Computed values

Fm-3m VH2(110) on Pa-3 MgTe2(110) by r2SCAN+rVV10 => shortest distance across the interface 2.31 Å, interface dipole -0.47 eV
film of nickel disilicide (110) on zinc silicon arsenide (110) by r2SCAN+rVV10 => shortest distance across the interface 2.39 Å, interface dipole 0.23 eV
film of trigonal silica(10$\bar{1}$0) on lanthanum ferrite (110) by r2SCAN+rVV10 => shortest distance across the interface 1.64 Å
film of platinum monogermanide (101) on cubic lanthanum aluminate (110) by r2SCAN+rVV10 => shortest distance across the interface 1.86 Å, interface dipole 1.14 eV
film of molybdenum monocarbide (11$\bar{2}$0) on BiGaO$_{3}$(001) by r2SCAN+rVV10 => shortest distance across the interface 2.01 Å, interface dipole -0.64 eV
film of LaPt$_{2}$(111) on BaMg$_{2}$Bi$_{2}$(0001) by r2SCAN+rVV10 => shortest distance across the interface 2.62 Å, interface dipole -1.07 eV
film of CsCuO(100) on silicon carbide (100) [F$\bar{4}$3m] by r2SCAN+rVV10 => shortest distance across the interface 1.62 Å
film of copper(100) on La$_{3}$TaO$_{7}$(100) by r2SCAN+rVV10 => shortest distance across the interface 1.90 Å, interface dipole 2.69 eV
film of TmTl(110) on hafnium oxide (011) [Pbca] by r2SCAN+rVV10 => shortest distance across the interface 2.22 Å, interface dipole 1.26 eV
film of iridium(110) on cubic lanthanum oxide (110) by r2SCAN+rVV10 => shortest distance across the interface 2.04 Å, interface dipole 2.73 eV
film of zirconium silicon sulfide (001) on thallium indium ditelluride (100), lattice match 2 by r2SCAN+rVV10 => shortest distance across the interface 3.45 Å, interface dipole 0.168 eV
film of cubic tantalum nitride (100) on magnesium oxide (100), lattice match 2 by r2SCAN+rVV10 => shortest distance across the interface 2.11 Å
P2/c InNbO4(010) on P41212 SiO2(001) by r2SCAN+rVV10 => shortest distance across the interface 1.68 Å, interface dipole -2.50 eV
film of lanthanum tristannide (111) on magnesium germanium phosphide (100) by r2SCAN+rVV10 => shortest distance across the interface 2.53 Å, interface dipole -0.78 eV
I41md NbP(001) on Pm-3m MgAg(100) by r2SCAN+rVV10 => shortest distance across the interface 2.84 Å
Fm-3m Co2FeAl(100) on I4/mmm Ba2SnO4(001) by r2SCAN+rVV10 => shortest distance across the interface 2.01 Å, interface dipole 3.16 eV